{"formula": "Rb3FeS3", "sg": "Cmce", "case": "at 300 K", "xc": "r2SCAN+rVV10", "frequency below which heat is carried (50%) [cm-1]": 24, "frequency below which heat is carried (90%) [cm-1]": 68}
{"formula": "Cd4Te2SeS", "sg": "I-42m", "case": "at 300 K", "xc": "r2SCAN+rVV10", "frequency below which heat is carried (50%) [cm-1]": 23, "frequency below which heat is carried (90%) [cm-1]": 64}
{"formula": "YAuSnS3", "sg": "Pnma", "case": "at 300 K", "xc": "DFT-r2SCAN", "frequency below which heat is carried (50%) [cm-1]": 30, "frequency below which heat is carried (90%) [cm-1]": 111}
{"formula": "CsCuO2", "sg": "Cmcm", "case": "at 300 K", "xc": "DFT-r2SCAN", "frequency below which heat is carried (50%) [cm-1]": 198, "frequency below which heat is carried (90%) [cm-1]": 322}